1. Al2PAs [No. 156]: PBE+D3(BJ) cell volume 86.09 Å³, number of formula units Z 1
2. MoZr2N [Immm]: PBEsol cell volume (8 atoms) 130.0 Å³, volume per atom 16.25 Å³
3. NaSrTiRuO6 [No. 2]: r2SCAN+U cell volume (Z = 2) 231.4 Å³, volume per atom 11.57 Å³
4. Li3SiF7 [No. 146]: PBE cell volume (hexagonal axes) 368.3 Å³, number of formula units Z 3
5. C10H8N12O2Zn2 [No. 15]: r2SCAN+rVV10 cell volume (136 atoms) 1363 Å³
6. NaCl-type tin monoselenide: PBE cell volume 221.1 Å³, number of formula units Z 4
7. YMnFeGe2 [No. 22]: SevenNet-0 (machine-learned potential) cell volume (Z = 4) 334.2 Å³
8. SmInSnBr6 [No. 149]: r2SCAN+rVV10 cell volume (Z = 1) 329.9 Å³
9. AgZnGaAl2 [No. 107]: PET-OMAD-S (machine-learned potential) cell volume (Z = 2) 181.9 Å³
10. Zr3Si5C8 [No. 81]: rSCAN cell volume (16 atoms) 198.1 Å³, volume per atom 12.38 Å³
11. HfZr2TiO8 [Pm]: LDA cell volume 232.4 Å³, number of formula units Z 1, volume per atom 19.36 Å³
12. monoclinic dysprosia [No. 12]: r2SCAN+rVV10 cell volume (Z = 6) 407.7 Å³
13. PaUO4 [I41/amd]: r2SCAN+U cell volume 329.0 Å³, number of formula units Z 4, volume per atom 13.71 Å³
14. NiVO3F2 [No. 63]: PBE+U cell volume 344.7 Å³, number of formula units Z 4, volume per atom 12.31 Å³
15. ordered Zn0.5Hg0.5Se0.25Te0.75 [No. 25]: HSE06 cell volume (8 atoms) 244.0 Å³
16. copper indium diselenide [No. 166]: r2SCAN cell volume (hexagonal axes) 243.0 Å³, number of atoms in the cell 12, volume per atom 20.25 Å³
17. AgCu2Al [Pmmn]: r2SCAN+SOC cell volume 108.8 Å³, number of formula units Z 2, volume per atom 13.59 Å³
18. Ta2W3Co4 [No. 164]: PBEsol cell volume 125.3 Å³, number of formula units Z 1
19. NbRuMo4 [No. 65]: HSE06 cell volume (Z = 2) 185.1 Å³
20. SnO2 [I-4]: HSE06 cell volume 589.0 Å³, number of atoms in the cell 24
21. BaZrGe2 [No. 31]: LDA cell volume (Z = 2) 183.1 Å³, volume per atom 22.89 Å³
22. C13H21NaO4 [No. 1]: r2SCAN+rVV10 cell volume 683.3 Å³, number of atoms in the cell 78
23. PtZn2In [No. 119]: PBEsol cell volume 125.3 Å³, number of formula units Z 2
24. RhAl2 [Cmcm]: HSE12s cell volume 166.2 Å³, number of atoms in the cell 12
25. CaRhBi2 [No. 129]: MACE-MPA-0 (machine-learned potential) cell volume (8 atoms) 213.1 Å³
26. Ag2CdSiS3Te [No. 8]: LAK cell volume (16 atoms) 412.5 Å³
27. thulium sesquisulfide [No. 10]: r2SCAN cell volume 424.5 Å³, number of atoms in the cell 15
28. CdIn2PbO6 [No. 148]: r2SCAN cell volume (hexagonal axes, Z = 3) 427.5 Å³, volume per atom 14.25 Å³
29. BaAu3Ga [No. 129]: r2SCAN cell volume 237.1 Å³, number of atoms in the cell 10
30. Sr2Gd2O5 [No. 160]: r2SCAN cell volume (hexagonal axes, 27 atoms) 436.0 Å³
31. SiSn [P63mc]: GFN1-xTB (tight binding) cell volume 110.0 Å³, number of formula units Z 2
32. ScIr2In [Fm-3m]: r2SCAN cell volume (Z = 4) 264.2 Å³, volume per atom 16.51 Å³